Computed values

crystal, space group, functional, result
Rb2SeCl4, I4/mmm, r²SCAN+rVV10, effective mass of electrons in the (001) plane 0.62 mₑ; electron effective mass along c 25 mₑ
InGaS2, I4/mcm, r²SCAN, effective mass of electrons in the (001) plane 0.57 mₑ; electron effective mass along c 0.12 mₑ
Rb3TbEr2S6, "C2/m, #12", r²SCAN+rVV10, electron effective mass along the a axis 0.48 mₑ; electron effective mass along the b axis 0.48 mₑ; m_e* (⊥ ab) 0.66 mₑ
Na2ZnTiO4, "I-4, #82", r²SCAN, effective mass of electrons in the (001) plane 0.67 mₑ; electron effective mass along c 0.66 mₑ